DFT results

Formula & Symmetry & System & Functional & Remark & Result \\
\hline
ordered Ge₀.₅Si₀.₅O₂ & Cmmm & -2% biaxial strain parallel to (001) & GGA-PBEsol & - & frequency of the lowest Γ-point optical mode (negative values denote imaginary frequencies) 175.2 cm-1; directionally averaged lattice thermal conductivity κ_L at room temperature 58.24 W m-1 K-1; average κ_L at room temperature (isotopically pure) 61.68 W m-1 K-1 \\
AcScTeO₆ & P312 & +2% uniaxial strain parallel to [0001] & PBEsol+D3(BJ) & - & frequency of the lowest Γ-point optical mode (negative values denote imaginary frequencies) 91.65 cm-1 \\
ordered CdSe₀.₁₂₅Te₀.₈₇₅ & P4̄2m & - & r²SCAN & - & frequency of the lowest Γ-point optical mode (negative values denote imaginary frequencies) 32.95 cm-1 \\
Mn₂FeAl & F4̄3m & - & PET-OMat-S (machine-learned potential) & - & frequency of the lowest Γ-point optical mode (negative values denote imaginary frequencies) 207.6 cm-1 \\
Zn₃S₂Se & Imm2 & - & PET-MAD-S 1.6 (machine-learned potential) & - & frequency of the lowest Γ-point optical mode (negative values denote imaginary frequencies) 79.13 cm-1; directionally averaged lattice thermal conductivity κ_L at room temperature 21.02 W m-1 K-1; average κ_L at room temperature (isotopically pure) 22.36 W m-1 K-1 \\
ScAlTa₂O₈ & Cmmm & - & MACE-MPA-0 (machine-learned potential) & - & frequency of the lowest Γ-point optical mode (negative values denote imaginary frequencies) 37.46 cm-1 \\
RbBaAgVSe₄ & I4̄ & - & PET-OMat-S (machine-learned potential) & - & frequency of the lowest Γ-point optical mode (negative values denote imaginary frequencies) 26.93 cm-1 \\
Au₃Ga₂B & Pmm2 & - & GGA-PBEsol & - & frequency of the lowest Γ-point optical mode (negative values denote imaginary frequencies) 17.42 cm-1 \\
Ga₂AlBN₄ & R3m & - & PET-OMAD-S (machine-learned potential) & - & frequency of the lowest Γ-point optical mode (negative values denote imaginary frequencies) 103.2 cm-1 \\
ScGe (scandium monogermanide) & Cmcm & - & DFT-LDA & - & frequency of the lowest Γ-point optical mode (negative values denote imaginary frequencies) 116.1 cm-1 \\
Ta2V3W & R-3m & - & GGA-PBEsol & - & frequency of the lowest Γ-point optical mode (negative values denote imaginary frequencies) 138.3 cm-1; ρ_ph(300 K) in the ab plane 17.38 micro-ohm cm; phonon-limited resistivity along the c axis at room temperature 13.17 micro-ohm cm; electron-phonon coupling strength λ 0.166; conduction-electron mean free path at room temperature 16.32 nm \\
NiInAs & P4/nmm & - & SevenNet-l3i5 (machine-learned potential) & - & frequency of the lowest Γ-point optical mode (negative values denote imaginary frequencies) -64.16 cm-1 \\
Ni₂CuAl₃ & Cmmm & - & MACE-MPA-0 (machine-learned potential) & - & frequency of the lowest Γ-point optical mode (negative values denote imaginary frequencies) 58.84 cm-1 \\
Ag₃VTe₄ & P4̄3m & -1% biaxial strain parallel to (110) & HISS & - & frequency of the lowest Γ-point optical mode (negative values denote imaginary frequencies) 33.47 cm-1 \\
Ba₂AsPS₆ & R3 & - & MACE-MPA-0+D3(BJ) (machine-learned potential) & doubtful & frequency of the lowest Γ-point optical mode (negative values denote imaginary frequencies) -45.34 cm-1 \\
InGa7Se6S2 & P3m1 & +2% uniaxial strain along [11-20], other dimensions held & rVV10 & - & frequency of the lowest Γ-point optical mode (negative values denote imaginary frequencies) 11.87 cm-1 \\